Mg₂Pt₂RhSc₅ (P4/mbm, No. 127) | r2SCAN | R at λ = 450 nm 49 % | R at λ = 550 nm 54 % | R at λ = 633 nm 54 % | R at λ = 650 nm 55 %
Cu₂Ga₃Mg₄ (C2/m, No. 12) | r2SCAN | R at λ = 450 nm 70 % | R at λ = 550 nm 68 % | R at λ = 633 nm 65 % | R at λ = 650 nm 66 %
Ca₂Rh₂Zn (Immm, No. 71) | r2SCAN | R at λ = 450 nm 44 % | R at λ = 550 nm 49 % | R at λ = 633 nm 50 % | R at λ = 650 nm 50 %
HfNb₆Ta (Amm2, No. 38) | r2SCAN | R at λ = 450 nm 51 % | R at λ = 550 nm 49 % | R at λ = 633 nm 59 % | R at λ = 650 nm 62 %